PtMnSb [P4/nmm] by DFT (PBEsol) -> volume of the conventional unit cell (6 atoms) 118.2 Å³
VRe2 [Fd-3m] by WC -> volume of the conventional unit cell (24 atoms) 370.2 Å³, volume per atom 15.43 Å³